Task: estimate the r2SCAN result for RhCa2C2 [P-3m1].
Answer: DOS at EF 0.37 per eV per atom

Task: estimate the r2SCAN result for SnCo5Mg2B2 [P4/mbm].
Answer: DOS at EF 0.28 per eV per atom